First-principles data

Formula  Symmetry  Case  Theory  Change in net magnetic moment per vacancy [μB]
CuPdS2  P42/mmc  neutral Cu vacancy  r²SCAN  0.00
AlZr4Se8  F-43m  neutral Se vacancy  r²SCAN  0.41
ScAsS  P4/nmm  neutral As vacancy  r²SCAN+rVV10  0.00
ilmenite-type MnNiO₃  -  neutral point defect Vac_O  r²SCAN  2
hexagonal GeN₂Sc₃  P6₃/mmc, hexagonal  neutral point defect Vac_N  r²SCAN  0.00
monoclinic LaO₄Sc₂  C2/m, monoclinic  neutral point defect Vac_O  r²SCAN  1.51
monoclinic HgMg₂Se₃  Cc, monoclinic  neutral point defect Vac_Mg  r²SCAN  0.00
ilmenite O₃SnZn  -  neutral point defect Vac_O  HSE  0.00
orthorhombic BaCuLaTe₃  Pnma, orthorhombic  neutral point defect Vac_Te  r²SCAN+rVV10  0.00
cubic Ba₃Ir₄KO₂₄Sr₄Ta₄  P-43m, cubic  neutral point defect Vac_O  r²SCAN  1.12
CsCl-type GaIr  Pm-3m, cubic  neutral point defect Vac_Ir  r²SCAN  0.00
C15 Co₂Zr  -  neutral point defect Vac_Zr  r²SCAN  -0.04